Calculated properties

| compound | symmetry | functional | remark | result |
|---|---|---|---|---|
| PdCu₂H₂ | I4/mmm | PBEsol | - | computed band gap 0.00 eV |
| Ni₅Hf | F4̄3m | r2SCAN | - | largest atomic moment 0.64 μB; magnetisation 0.24 T; size of the spin polarisation at Fermi level 59 %; lead of parallel spins over the best other order 51 meV per magnetic atom |
| Fe₂LiF₆ | P1 | r2SCAN+U | - | computed band gap 0.93 eV |
| LaRuC | P4/nmm | PBEsol | - | resistivity at 300 K 70.5 μΩ cm |
| A15 niobium-tin | Pm3̄n | WC | doubtful | density of states within about 0.4 eV of the Fermi level 1.061 states/eV per atom |
| MnCsSb | P4/nmm | PBE | - | computed band gap 0.72 eV |
| AgNaS | Pnma | HSEsol | - | volume 18.6 Å³ per atom |
| BeLi₄N₂ | Immm | r2SCAN | - | density 1.34 g/cm³; cohesive energy 3.46 eV/atom |